Computed values

DFT (PBEsol) gives Co4Hf2SiGe3 [Amm2] (remark: doubtful: it relaxed to a cell whose proportions differ from the given one's by over 8%) a volume of the unit cell of 275.0 Å³, a number of formula units Z of 2 and a volume per atom of 13.75 Å³.
optB86b-vdW predicts that MoPt3 [I4/mmm] has a volume of the unit cell of 121.8 Å³ and a number of atoms in the cell of 8.
r2SCAN+U predicts that tetragonal CrF6Hf [I4/mmm] has a volume of the unit cell (Z = 2) of 276.6 Å³.
DFT (PBE) gives NiAs-type PtSb [P63/mmc] a volume of the unit cell of 85.67 Å³, a number of atoms in the cell of 4 and a volume per atom of 21.42 Å³.
DFT (r2SCAN) gives tetragonal CsLaO7Ta2 [P4/mmm] a volume of the unit cell (Z = 1) of 173.2 Å³.
HSEsol predicts that cubic PtRu3 [Pm-3m] has a volume of the unit cell of 53.51 Å³ and a number of atoms in the cell of 4.
DFT (r2SCAN) gives hexagonal BiCSc2 [P6_3/mmc] a volume of the unit cell of 150.5 Å³ and a number of atoms in the cell of 8.
rev-vdW-DF2 gives tetragonal O4Pb2SnZn [I4mm] a volume of the unit cell of 301.2 Å³, a number of atoms in the cell of 16 and a volume per atom of 18.83 Å³.
DFT (PBEsol) gives Eu6STe5 [C2/m] a volume of the unit cell (Z = 2) of 742.4 Å³.
DFT (r2SCAN) gives trigonal CdLi2STe [P3m1] a volume of the unit cell (5 atoms) of 112.5 Å³.
PBE+D3(BJ) predicts that hexagonal MoSTe [P6_3mc] has a volume of the unit cell of 121.0 Å³, a number of formula units Z of 2 and a volume per atom of 20.17 Å³.
HSEsol gives tetragonal Ag8Al7InTe16 [I-4] a volume of the unit cell of 1928 Å³ and a number of formula units Z of 2.
SevenNet-l3i5 (machine-learned potential) gives cubic Pd2Yb [Fd-3m] a volume of the unit cell (Z = 8) of 451.1 Å³.
optB86b-vdW gives NaCl-type BaS a volume of the unit cell of 258.0 Å³, a number of atoms in the cell of 8 and a volume per atom of 32.25 Å³.
r2SCAN+rVV10 predicts that tetragonal Bi3La2SnZn [P-4m2] has a volume of the unit cell (7 atoms) of 208.8 Å³ and a volume per atom of 29.83 Å³.
SevenNet-0 (machine-learned potential) predicts that orthorhombic C2Ge2NbZr3 [Cmm2] has a volume of the unit cell (16 atoms) of 324.9 Å³ and a volume per atom of 20.31 Å³.
DFT (r2SCAN) gives hexagonal CoIn3La3Sn2 [P-62m] a volume of the unit cell (Z = 1) of 240.5 Å³.
MACE-MPA-0 (machine-learned potential) predicts that rhombohedral CoNi2Sn4 [R-3m] has a volume of the unit cell (hexagonal axes) of 393.8 Å³, a number of formula units Z of 3 and a volume per atom of 18.75 Å³.
MACE-MPA-0 (machine-learned potential) predicts that Pb2SbNbO6 [Pmm2] has a volume of the unit cell (Z = 1) of 167.1 Å³.
rVV10 predicts that rhombohedral Ba3S4Sb2Te2 [R-3m] has a volume of the unit cell (hexagonal axes) of 1063 Å³ and a number of atoms in the cell of 33.
MACE-MPA-0 (machine-learned potential) predicts that rhombohedral Pt3Ti2Zn2 [R-3m] has a volume of the unit cell (hexagonal axes, 21 atoms) of 344.7 Å³.
DFT (r2SCAN) predicts that tetragonal Cu2HfZr3 [P4mm] has a volume of the unit cell of 114.7 Å³, a number of formula units Z of 1 and a volume per atom of 19.12 Å³.
hybrid DFT (HSE06) predicts that monoclinic BiCaClO2 [P2_1/m] has a volume of the unit cell of 199.7 Å³ and a number of atoms in the cell of 10.
DFT (r2SCAN) gives orthorhombic BaGa2Te4 [Cccm] a volume of the unit cell (28 atoms) of 1010 Å³.
DFT (r2SCAN) gives Rb4KNaAs2 [P-6m2] a volume of the unit cell of 307.3 Å³, a number of atoms in the cell of 8 and a volume per atom of 38.41 Å³.
r2SCAN+U predicts that triclinic Fe4O24P7 [P-1] has a volume of the unit cell (70 atoms) of 885.5 Å³ and a volume per atom of 12.65 Å³.
SevenNet-0 (machine-learned potential) gives monoclinic CdF6H2Mg3 [C2/m] a volume of the unit cell of 316.7 Å³ and a number of formula units Z of 2.
hybrid DFT (HSE06) predicts that rhombohedral CrO [R-3m] has a volume of the unit cell (hexagonal axes, 12 atoms) of 136.9 Å³.
hybrid DFT (HSE06) gives rhombohedral InLaNi2 [R-3m] a volume of the unit cell (hexagonal axes) of 239.9 Å³ and a number of formula units Z of 3.
MACE-MPA-0 (machine-learned potential) predicts that tetragonal AlBiO2Te [I4mm] has a volume of the unit cell of 187.2 Å³ and a number of atoms in the cell of 10.
HISS+SOC predicts that monoclinic AsGaIn3Sb3 [Pm] has a volume of the unit cell of 262.2 Å³, a number of formula units Z of 1 and a volume per atom of 32.78 Å³.
hybrid DFT (HSE06) predicts that cubic Ce2O3S [Pn-3m] has a volume of the unit cell of 188.0 Å³ and a number of formula units Z of 2.